Within r2SCAN + SOC, HfV4Mn5 (P4/mmm) is found to have a magnetic anisotropy constant of 5.62 MJ/m³, a magnetic anisotropy energy of 0.56 meV per magnetic atom, a magnetic anisotropy field of 47 T, a magnetic hardness parameter of 8.76, a bound on the energy product of 18 kJ/m³ and a spin magnetisation of 0.30 T.

tetragonal FeCo2CuN (P4/mmm, no. 123) was studied in r2SCAN + SOC, where its magnetic anisotropy constant equals -1.59 MJ/m³, its magnetic anisotropy energy equals -0.17 meV per magnetic atom and its spin magnetisation equals 1.29 T.

Within r2SCAN + SOC, Co3Al (Cmcm) is found to have a magnetic anisotropy constant of 0.24 MJ/m³, a magnetic anisotropy energy of 0.023 meV per magnetic atom, a magnetic anisotropy field of 0.48 T, a magnetic hardness parameter of 0.44, a bound on the energy product of 299 kJ/m³ and a spin magnetisation of 1.26 T.

trigonal FeIr2 (P-3m1, no. 164) was studied in r2SCAN + SOC, where its magnetic anisotropy constant equals 12.0 MJ/m³ and its magnetic anisotropy energy equals 3.1 meV per magnetic atom.

Within r2SCAN + SOC, Sc3Zr3FeSb2 (P-62m) is found to have a magnetic anisotropy constant of -0.30 MJ/m³, a magnetic anisotropy energy of -0.37 meV per magnetic atom and a spin magnetisation of 0.18 T.

Within r2SCAN + SOC, tetragonal HfZr2Co2 (P4/mbm, no. 127) is found to have a magnetic anisotropy constant of 2.16 MJ/m³ and a magnetic anisotropy energy of 0.59 meV per magnetic atom.

tetragonal CrPdAl2 (P4/mmm, no. 123) was studied in r2SCAN + SOC, where its magnetic anisotropy constant equals -0.27 MJ/m³ and its magnetic anisotropy energy equals -0.099 meV per magnetic atom.

Within r2SCAN + SOC, rhombohedral ZnMnTi2O6 (R3, no. 146) is found to have a magnetic anisotropy constant of 0.027 MJ/m³ and a magnetic anisotropy energy of 0.018 meV per magnetic atom.

Within r2SCAN + SOC, orthorhombic LiCd2CrF8 (Cmmm, no. 65) is found to have a magnetic anisotropy constant of 0.016 MJ/m³, a magnetic anisotropy energy of 0.015 meV per magnetic atom and a spin magnetisation of 0.22 T.

tetragonal Ni2IrCu (P4/mmm, no. 123) was studied in r2SCAN + SOC, where its magnetic anisotropy constant equals -6.38 MJ/m³ and its magnetic anisotropy energy equals -0.63 meV per magnetic atom.

Within r2SCAN + SOC, AuCrS2 (R3m) is found to have a magnetic anisotropy constant of -0.71 MJ/m³ and a magnetic anisotropy energy of -0.32 meV per magnetic atom.

Within r2SCAN + SOC, tetragonal NiRh2Pt (P4mm, no. 99) is found to have a magnetic anisotropy constant of 3.17 MJ/m³.

orthorhombic CrRh2Ir (Ama2, no. 40) was studied in r2SCAN + SOC, where its magnetic anisotropy constant equals 2.11 MJ/m³ and its magnetic anisotropy energy equals 0.72 meV per magnetic atom.

hexagonal TiPdP (P-62m, no. 189) was studied in r2SCAN + SOC, where its magnetic anisotropy constant equals -0.25 MJ/m³, its magnetic anisotropy energy equals -0.068 meV per magnetic atom and its spin magnetisation equals 0.16 T.

rock-salt MnN was studied in r2SCAN + SOC, where its magnetic anisotropy constant equals -1.08 MJ/m³ and its magnetic anisotropy energy equals -0.12 meV per magnetic atom.

Within r2SCAN + SOC, monoclinic Ni2RhPt8 (C2/m, no. 12) is found to have a magnetic anisotropy constant of 2.03 MJ/m³, a magnetic anisotropy energy of 0.67 meV per magnetic atom, a magnetic anisotropy field of 13 T, a magnetic hardness parameter of 4.10, a bound on the energy product of 30 kJ/m³ and a spin magnetisation of 0.39 T.

Within r2SCAN + SOC, ScIrO4 (P21/c) is found to have a magnetic anisotropy constant of 28.7 MJ/m³ and a magnetic anisotropy energy of 12 meV per magnetic atom.

rhombohedral YTi2Co9 (R-3m, no. 166) was studied in r2SCAN + SOC, where its magnetic anisotropy constant equals 2.03 MJ/m³, its magnetic anisotropy energy equals 0.18 meV per magnetic atom, its magnetic anisotropy field equals 6.0 T, its magnetic hardness parameter equals 1.89, its bound on the energy product equals 143 kJ/m³ and its spin magnetisation equals 0.85 T.

orthorhombic Fe5CoGa2 (Pbam, no. 55) was studied in r2SCAN + SOC, where its magnetic anisotropy constant equals 0.13 MJ/m³, its magnetic anisotropy energy equals 0.013 meV per magnetic atom, its magnetic hardness parameter equals 0.24, its bound on the energy product equals 238 kJ/m³ and its spin magnetisation equals 1.73 T.

Within r2SCAN + SOC, monoclinic FeNi8Pt2 (C2/m, no. 12) is found to have a magnetic anisotropy constant of 1.51 MJ/m³, a magnetic anisotropy field of 4.3 T, a magnetic hardness parameter of 1.56, a bound on the energy product of 155 kJ/m³ and a spin magnetisation of 0.88 T.

Within r2SCAN + SOC, tetragonal Ba2MnF6 (I4/mmm, no. 139) is found to have a magnetic anisotropy constant of 0.052 MJ/m³ and a magnetic anisotropy energy of 0.046 meV per magnetic atom.

Within r2SCAN + SOC, tetragonal Sc2MgCrC (P4/mmm, no. 123) is found to have a magnetic anisotropy constant of -0.28 MJ/m³, a magnetic anisotropy energy of -0.15 meV per magnetic atom and a spin magnetisation of 0.29 T.

hexagonal Sc3FeAl3Si2 (P-62m, no. 189) was studied in r2SCAN + SOC, where its magnetic anisotropy constant equals 0.075 MJ/m³ and its magnetic anisotropy energy equals 0.070 meV per magnetic atom.

VPd6Zn (P4/mmm) was studied in r2SCAN + SOC, where its magnetic anisotropy constant equals -0.15 MJ/m³ and its magnetic anisotropy energy equals -0.11 meV per magnetic atom.

Within r2SCAN + SOC, C8H16Mn3N6O16 (P-1) is found to have a magnetic anisotropy constant of 0.030 MJ/m³, a magnetic anisotropy energy of 0.029 meV per magnetic atom and a spin magnetisation of 0.12 T.

triclinic BaAgF6 (P-1, no. 2) was studied in r2SCAN + SOC, where its magnetic anisotropy constant equals 0.24 MJ/m³ and its magnetic anisotropy energy equals 0.18 meV per magnetic atom.

orthorhombic ZrCrGe (Pnma, no. 62) was studied in r2SCAN + SOC, where its magnetic anisotropy constant equals 0.12 MJ/m³ and its magnetic anisotropy energy equals 0.039 meV per magnetic atom.

Within r2SCAN + SOC, tetragonal NiPt4Cu (P4/mmm, no. 123) is found to have a magnetic anisotropy constant of -2.44 MJ/m³, a magnetic anisotropy energy of -1.3 meV per magnetic atom and a spin magnetisation of 0.27 T.

Within r2SCAN + SOC, trigonal RbZnCrCl6 (P312, no. 149) is found to have a magnetic anisotropy constant of -0.0067 MJ/m³, a magnetic anisotropy energy of -0.010 meV per magnetic atom and a spin magnetisation of 0.14 T.

Within r2SCAN + SOC, tetragonal RaCrF4 (I4/mcm, no. 140) is found to have a magnetic anisotropy constant of -0.27 MJ/m³ and a magnetic anisotropy energy of -0.18 meV per magnetic atom.

Within r2SCAN + SOC, 12R-Cs2NaCrF6 is found to have a magnetic anisotropy constant of -0.0068 MJ/m³, a magnetic anisotropy energy of -0.0072 meV per magnetic atom and a spin magnetisation of 0.21 T.

Within r2SCAN + SOC, monoclinic InRuO4 (P21/c, no. 14) is found to have a magnetic anisotropy constant of 0.69 MJ/m³ and a magnetic anisotropy energy of 0.30 meV per magnetic atom.